Calculated properties

According to DFT-r2SCAN, Mn4AlSi3N8 (P1) has a maximum atomic magnetic moment μ<sub>max</sub> of 3.69 Bohr magnetons, a saturation magnetization of 0.00 T, an absolute spin polarisation at the Fermi level of 6 % and a magnetic energy difference ΔE = E<sub>other</sub> − E<sub>FM</sub> (lowest-energy other order) of -206 meV per magnetic atom.
At the DFT-r2SCAN level, orthorhombic DyPdAl (Pnma, No. 62) shows a bandwidth of hyperbolic dispersion of 0.00 eV and a mean imaginary dielectric constant ε₂ due to interband transitions at wavelengths of 800 to 2500 nm of 36.
According to DFT-r2SCAN, a statistically disordered mixed crystal of Cu<sub>2</sub>Cd<sub>0.333</sub>Mg<sub>0.667</sub>SiSe<sub>4</sub> (Pmn2<sub>1</sub>, No. 31) has an average first-neighbour Cd–Se interatomic distance of 2.66 angstrom and an average first-neighbour Mg–Se interatomic distance of 2.59 angstrom.
At the r²SCAN+rVV10 level, P3<sub>2</sub>21 SiO<sub>2</sub>(01-11) on an I-42d ZnSnAs<sub>2</sub>(110) substrate shows a shortest interatomic distance across the interface of 1.79 angstrom.